Computed values

compound  space group  theory  remark  result
Fe4CoIrSi2  P-4m2  r2SCAN  -  log-log slope of magnetic moment versus volume 0.97; hydrostatic bulk modulus 226 GPa
CaYRu4  F-43m  r2SCAN  -  log-log slope of magnetic moment versus volume 3.72
Ho3Co2Ge4  C2/m  r2SCAN  4f moments left out  log-log slope of magnetic moment versus volume 2.07; hydrostatic bulk modulus 101 GPa
SrCuMnS3  P21/m  r2SCAN  -  log-log slope of magnetic moment versus volume 0.43; hydrostatic bulk modulus 60.0 GPa